formula & space group & method & result \\
\hline
tetragonal KAuSi2 & P4/mmm & HSE06 & volume of the conventional unit cell 171.0 Å³; number of formula units Z 1 \\
CdV2O6 & C2/m & PET-OMAD-S (machine-learned potential) & volume of the conventional unit cell 255.5 Å³; number of formula units Z 2 \\
GePbCSn & P3m1 & LDA & volume of the conventional unit cell (Z = 1) 90.00 Å³ \\
post-perovskite CaSnO3 & - & r²SCAN & volume of the conventional unit cell 243.6 Å³; number of atoms in the cell 20 \\